Calculated properties

HfAg5 in P-62m was studied in GGA-PBEsol, where its density of electronic states g(E) within roughly 0.2 eV on either side of the Fermi level equals 0.601 states/eV per atom, its Voigt–Reuss–Hill shear modulus equals 43.36 GPa, its Young's modulus (Voigt–Reuss–Hill average) equals 116.9 GPa, its elastic stiffness c11 equals 210.4 GPa, its elastic stiffness c12 equals 110.2 GPa and its elastic stiffness c13 equals 76.35 GPa.
amorphous Si67Zn27Sr6 oxide was studied in r²SCAN (remark: a learned potential made the glass), where its static dielectric constant equals 6.208.